{"formula": "Li₆Ni₅O₁₀", "sg": "P-1", "xc": "r2SCAN+U", "Ni-3d N(EF) per eV per Ni atom": 0.23, "O-2p N(EF) per eV per O atom": 0.27}
{"formula": "LaRhIrSnP", "sg": "P4/nmm", "xc": "r²SCAN", "La-5d N(EF) per eV per La atom": 0.52, "La-4f N(EF) per eV per La atom": 0.059, "Rh-4d N(EF) per eV per Rh atom": 0.23, "Ir-5d N(EF) per eV per Ir atom": 0.33, "Sn-5s N(EF) per eV per Sn atom": 0.029, "Sn-5p N(EF) per eV per Sn atom": 0.26}